DFT results

YSc₄Pt₅ in P4/mmm | r²SCAN | wavelength (dip in reflectance): 420 nm | reflectance (dip in reflectance): 18 %
CsGaSbH in P3m1 | DFT-LDA | lowest optical phonon at the zone centre (negative if imaginary): 66.61 cm⁻¹
MgMnSi2O6 in C2/c | r2SCAN+U | mean phonon frequency (Mg): 310 cm-1 | mean phonon frequency (Mn): 200 cm-1 | mean phonon frequency (Si): 589 cm-1 | mean phonon frequency (O): 505 cm-1
c-BN (001) contacted by ScB₁₂ | r2SCAN with HSE06 band edges (remark: this method failed its lab check) | electron barrier: 3.32 eV | hole barrier: 2.46 eV
2,5-dithiobiurea (C₂H₆N₄S₂) in C2/c | HSE | theoretical least direct gap: 4.83 eV | theoretical band gap with spin-orbit coupling: 4.68 eV
C₃₆H₃₄CoN₂O₆ in P-1 | r2SCAN+rVV10 | quadrupole coupling size (Co): 104 MHz | highest NQR line (Co): 20.1 MHz
rock-salt thulium phosphide | r2SCAN + spin-orbit coupling (remark: The undoped crystal's own electrons and holes change the coefficient by 10 μV/K or more up to 10²¹ per cm³ at 300 K, up to 10²¹ at 600 K and up to 10²¹ at 900 K, and the second set's often at heavier doping and lower temperature too. Those values, of which some even have their sign reversed, hang on the overlap, and on giving electrons and holes the same relaxation time. r2SCAN can close a real gap. In the DFT code and without spin-orbit coupling, HSE06 gives these bands no gap) | undoped carriers of each sign (300 K): 3.5e+20 per cm³ | undoped carriers of each sign (600 K): 3.6e+20 per cm³ | undoped carriers of each sign (900 K): 3.9e+20 per cm³
Cd₄HgSeTe₄(010) surface in Cm, 9.1-Å-thick slab | HISS | theoretical band gap: 2.25 eV
Pmn2₁ Cu₂ZnSiS₄ (010)/Cmcm CaPtO₃ (010) heterojunction | r2SCAN+rVV10 with HSE06 band edges | valence offset (film less substrate): -1.58 eV | conduction offset (film less substrate): -1.99 eV
Zn2NiV3O8 in C2 | r2SCAN+U | elastic constant (C11): 279 GPa | elastic constant (C12): 135 GPa | elastic constant (C13): 127 GPa | elastic constant (C22): 281 GPa | elastic constant (C23): 141 GPa | elastic constant (C33): 303 GPa
Sr2CaSb2 in Ibam | r2SCAN+rVV10 | shear modulus: 16 GPa | Young's modulus: 42 GPa
Y₂Ag₂Se₃S in Cm | r²SCAN | electron effective mass: 0.81 electron masses
C₆H₁₅ClN₂O in P2₁ | r2SCAN+rVV10 | theoretical least direct gap: 4.98 eV
Ru₃Al₂Ge in Cmmm | r²SCAN | bulk modulus: 231 GPa
orthorhombic silicon disulfide in Ibam | r2SCAN+rVV10 | rms displacement at 298 K (Si, a): 0.169 Å | rms displacement at 298 K (Si, b): 0.164 Å | rms displacement at 298 K (Si, c): 0.102 Å | rms displacement at 298 K (S, a): 0.185 Å | rms displacement at 298 K (S, b): 0.182 Å | rms displacement at 298 K (S, c): 0.125 Å
MnAu₈Cu₂ in C2/m, (100) plane strained biaxially by +1.5% | WC | density of states within about 0.4 eV of the Fermi level: 0.311 states/eV per atom | spin polarisation near the Fermi level: -8.09 % | largest spin moment on one atom: 4.145 μB